r2SCAN meta-GGA predicts that the zirconium aluminum germanide ZrAl2Ge2 (space group #63) has an interband ε2 (3 eV) of 29 and an interband ε2 (5 eV) of 8.2.

r2SCAN meta-GGA gives the platinum copper phosphide Pt6Cu5P (space group #12) an interband ε2 (0.5 eV) of 54, an interband ε2 (0.75 eV) of 38, an interband ε2 (1 eV) of 31, an interband ε2 (1.25 eV) of 27, an interband ε2 (1.5 eV) of 25 and an interband ε2 (2 eV) of 23.

r2SCAN meta-GGA predicts that Sr2NiAu (space group Amm2) has an interband ε2 (3 eV) of 7.3 and an interband ε2 (5 eV) of 2.8.

r2SCAN meta-GGA gives Ir4Zn5 intermetallic (space group #139) an interband ε2 (3 eV) of 17 and an interband ε2 (5 eV) of 9.3.

r2SCAN meta-GGA predicts that Ba2NiAu6Ge (space group R-3m) has an interband ε2 (0.5 eV) of 35, an interband ε2 (0.75 eV) of 18, an interband ε2 (1 eV) of 19, an interband ε2 (1.25 eV) of 23, an interband ε2 (1.5 eV) of 17 and an interband ε2 (2 eV) of 13.

r2SCAN meta-GGA predicts that the scandium magnesium germanide ScMg2Ge (space group #123) has an interband ε2 (0.5 eV) of 19, an interband ε2 (0.75 eV) of 19, an interband ε2 (1 eV) of 19, an interband ε2 (1.25 eV) of 16, an interband ε2 (1.5 eV) of 15 and an interband ε2 (2 eV) of 16.

r2SCAN meta-GGA gives Hf2Cu2Al3 intermetallic (space group #63) an interband ε2 (0.5 eV) of 59, an interband ε2 (0.75 eV) of 45, an interband ε2 (1 eV) of 37, an interband ε2 (1.25 eV) of 32, an interband ε2 (1.5 eV) of 26 and an interband ε2 (2 eV) of 25.

r2SCAN meta-GGA gives Sc4Ir2Al intermetallic (space group #166) an interband ε2 (3 eV) of 13 and an interband ε2 (5 eV) of 9.9.